Simulation summary

According to r2SCAN+rVV10, hexagonal CdSe (10-10) with a KCl (100) overlayer has a W_sep of 0.254 J m-2, a shortest nearest-neighbor distance across the interface of 2.68 Å and an interface dipole of -1.23 eV. According to r2SCAN, an upper bound, Sr3Pb2Ti6SnO18 [P3m1] has an E_nonpolar − E_polar of 13.8 meV atom⁻¹ and a barrier height ΔE for switching the polarization from +P to −P of 13.8 meV atom⁻¹. At the DFT (r2SCAN) level, Cu2InAlO4 [P2/m] (remark: without LO-TO splitting) shows a highest-frequency Γ mode without LO–TO splitting of 719 1/cm. At the DFT (r2SCAN) level, Zr5In [P-62m] shows a reflectance at a wavelength of 450 nm of 55 %, a reflectance at a wavelength of 550 nm of 59 %, a reflectance at a wavelength of 633 nm of 62 % and a reflectance at a wavelength of 650 nm of 62 %. According to DFT (r2SCAN), MoCrNiRh [Pmmm] has a rhodium electric field gradient (Vzz) of 1.31 ×10²¹ V/m² and a ηQ(Rh) of 0.16. According to r2SCAN+rVV10 shifted to the HSE06 gap, YCuMgTe3 [P21/m] has a RI at 589 nm (vibration direction 40° from a) of 3.43, a refractive index at 589 nm at 30° to the c axis of 3.55 and a refractive index along the b axis at 589 nm of 3.56. According to r2SCAN + spin-orbit coupling, Cd2OS [Cmc2_1] (remark: The undoped crystal's own electrons and holes change the coefficient by 10 μV/K or more up to 10¹⁸ per cm³ at 600 K and up to 10¹⁹ at 900 K, and the second set's often at heavier doping and lower temperature too. Those values, of which some even have their sign reversed, hang on the gap, and on giving electrons and holes the same relaxation time. r2SCAN usually makes a gap too narrow. HSE06 gives these bands a gap of 1.06 eV) has an intrinsic thermopower at room temperature of -513 μV K⁻¹, an intrinsic thermopower at 600 K of -228 μV K⁻¹ and an intrinsic thermopower at 900 K of -141 μV K⁻¹. At the r2SCAN+rVV10 level, the (100) surface plane of Cs2TlBr5 [Pnma] (half a layer of Cs termination above Cs, 3 Br, 3 Br, half a layer of Cs and Tl) shows a calculated surface bandgap Eg of 1.24 eV. At the DFT (r2SCAN) level, Sm2ThS5 [Pnma] shows a static dielectric constant ε0 of 20. At the DFT (r2SCAN) level, CsK2AsF6 [P2_1/c] shows a conduction-band effective mass of 2.20 m_e. According to DFT (r2SCAN), AcBeAlO4 [I-4] has a cell volume per atom of 13 A^3/atom. According to DFT (r2SCAN), Ta3Ni2Si [Fd-3m] has a magnitude of CQ(Ni) of 3.32 MHz, a highest-frequency Ni NQR line of 1.66 MHz, a silicon electric field gradient (Vzz) of 0.62 ×10²¹ V/m² and a ηQ(Si) of 0.00. According to MACE-MPA-0 (machine-learned potential), Cs4Zn4As3P [Imm2] has a cell volume per atom of 31 A^3/atom. At the r2SCAN+U level, melilite-type Ba2MnSi2O7 shows an integrated intensity of the strongest infrared band of 1551 km/mol per formula unit, a volume-normalised total infrared band strength of 38.87 km/mol per Å³, a fraction of the total IR intensity in the strongest line of 21 % and a highest Γ-point phonon frequency without LO–TO splitting of 989 1/cm. At the r2SCAN with HSE06 band edges level, the O vacancy in Ba2Mg(BO3)2 [R-3m] shows an E_ZPL (electron capture, initial charge +1) of 3.31 eV, a relaxation energy for electron capture in charge state +1 of 1.20 eV, an average phonon energy for electron capture in charge state +1 of 84 meV, a lower bound on the Huang–Rhys factor S for electron capture in charge state +1 of 14.3, a classical activation energy for non-radiative electron capture by a centre of charge +1 of 0.93 eV and a peak emission energy Eem for electron capture at charge +1 (if radiative) of 2.11 eV. At the HSE06 + spin-orbit coupling level, hole carriers in Sc2O2Se [P6_3/mmc] shows a maximum power factor divided by relaxation time at 600 K with a Seebeck coefficient magnitude of at least 100 μV/K of 14 ×10¹⁰ W/(m K² s) and a maximum power factor divided by relaxation time at 900 K with a Seebeck coefficient magnitude of at least 100 μV/K of 30 ×10¹⁰ W/(m K² s).